Calculated properties

## C13H14N2O4 (space group P21)
r²SCAN+rVV10 shifted to the HSE06 gap results
E_onset (direct absorption, α = 1/μm): 4.32 eV
computed E_onset − E_g: 0.03 eV
E_onset (direct absorption, α = 10/μm): 4.37 eV
α_dir(589 nm): 0.00 per μm
η_max of an ideal 0.5 μm thick solar cell (direct transitions only): 0.0 %